Calculated properties

| Compound | Symmetry | Functional | Plasma energy of the free electrons [eV] |
|---|---|---|---|
| BaIn2Se | P4/mmm | r2SCAN+rVV10, from the optical spectrum | 4.70 |